BaIrAgIn₂ in I4mm, #107 by DFT (PBEsol) -> unit-cell volume 244.2 Å³, number of atoms in the cell 10
Ta₅Sb in P2/m, #10 by r2SCAN meta-GGA -> cell volume V (Z = 1) 110.4 Å³
P₈Se₃S in P1, #1 by r²SCAN+D3(BJ) -> volume of the unit cell 278.8 Å³, number of formula units Z 1
NaMgAlS₃ in C2/c, #15 by DFT (PBEsol) -> unit cell volume (Z = 4) 491.4 Å³
Ti3NbAl6Pt6 in Pmm2 by DFT (PBEsol) -> cell volume (Z = 1) 242.6 Å³
V₃O₂F₄ in Pmn2₁, #31 by r²SCAN+rVV10 -> unit cell volume (18 atoms) 201.1 Å³
Rb₃Cd₂CrCl₉ in C2/m, #12 by r²SCAN+U+rVV10 -> conventional cell volume 803.1 Å³, number of formula units Z 2
Ga₇AlSb₈ in F-43m, #216 by r²SCAN+rVV10 -> cell volume V 1826 Å³, number of formula units Z 4
MgHg2Cd2S5 in Imm2 by r2SCAN meta-GGA -> conventional cell volume (20 atoms) 501.3 Å³
CaAl₂CO₂ in P-3m1, #164 by r2SCAN meta-GGA -> conventional cell volume 73.80 Å³, number of atoms in the cell 6, volume per atom 12.30 Å³
SiO₂ (silica) in I4₁/amd, #141 by rigid-ion Morse (force field) (remark: doubtful: it relaxed to a cell whose proportions differ from the given one's by over 8%) -> unit cell volume 107.6 Å³, number of atoms in the cell 12
LiEuLuS₃ in C2/m, #12 by r2SCAN meta-GGA -> unit cell volume 507.1 Å³, number of atoms in the cell 24
Rb₂Au₇ in P-3m1, #164 by r2SCAN meta-GGA -> unit cell volume (9 atoms) 203.6 Å³
LaMg₂Pd in Cmcm, #63 by r²SCAN+rVV10 -> conventional cell volume (16 atoms) 376.0 Å³, volume per atom 23.50 Å³
rock salt magnesium telluride by r2SCAN meta-GGA -> cell volume V 210.6 Å³, number of atoms in the cell 8
cubic vacancy-ordered double perovskite rubidium hexaiodotellurate by HSE06 hybrid DFT -> cell volume 1662 Å³, number of formula units Z 4